Simulation summary

Crystal	Space group	Theory	Total spin moment [μB per formula unit]
LiVNBr	P-6m2, hexagonal	PBE+D3(BJ)	0.40
LiAlSnSe4	I-4	HSEsol	0.00